r²SCAN, quasi-harmonic to first order run on C15 CaNi2 (Fd-3m) finished: mean linear thermal expansion coefficient at 300 K from r2SCAN = 14.8 ppm/K, r²SCAN mean coefficient of linear thermal expansion (CLTE) between 300 and 1000 K = 15.4 ppm/K, r2SCAN-calculated mean Grüneisen constant at 300 K = 1.63, r2SCAN thermal pressure coefficient at 300 K = 4.30 MPa/K